Simulation summary

r²SCAN run on SnS with K impurities at 10^20 cm⁻³, grown at 700 °C under conditions corresponding to 1 on a scale from anion-poor (0) to anion-rich (1) finished: log10 of the holes per cm³ = 20.45, log10 of the compensating charge per cm³ = 15.95, supersaturation = 0.0655 eV
r²SCAN+rVV10 run on Zr3Cd2Se8 (R-3m) finished: density = 5.45 g/cm³, energy above competing phases = 108 meV/atom, cohesive energy = 4.45 eV/atom